Calculated properties

Q: What does r2SCAN+rVV10 give for Sc₂O₂S(0001) (P6₃/mmc) covered by Pt₂Ge₃(100) (Pnma)?
A: The shortest film–substrate distance is 2.14 angstrom and the dipole-induced potential shift at the interface is 0.54 eV.